Computed values

According to DFT (r2SCAN), tetragonal Ir$_5$Mg$_3$Si$_2$ (space group P4/mbm, no. 127) has a shear modulus G of 69.2 GPa, a Young modulus of 184 GPa, a lateral contraction ratio ν of 0.33, a D$_{calc}$ of 12.1 g/cm³, a bulk modulus of 177 GPa and a Ranganathan–Ostoja-Starzewski anisotropy index of 1.8. At the r2SCAN+U level, orthorhombic AlMnF$_5$ (space group Cmcm, no. 63) shows a shear modulus G of 41 GPa and a Young modulus of 109 GPa. At the DFT (r2SCAN) level, monoclinic SrLiC$_3$O$_3$N$_3$ (space group C2/c, no. 15) shows a shear modulus G of 30.4 GPa, a Young modulus of 78.8 GPa, a lateral contraction ratio ν of 0.30, a D$_{calc}$ of 3.05 g/cm³, a bulk modulus of 58.1 GPa and a Ranganathan–Ostoja-Starzewski anisotropy index of 2.5. According to r2SCAN+rVV10, monoclinic Cd$_6$Ba$_{11}$Sb$_{12}$ (space group C2/m, no. 12) has a shear modulus G of 22.7 GPa, a Young modulus of 56.0 GPa, a lateral contraction ratio ν of 0.23, a D$_{calc}$ of 5.78 g/cm³, a bulk modulus of 34.3 GPa and a Ranganathan–Ostoja-Starzewski anisotropy index of 0.13.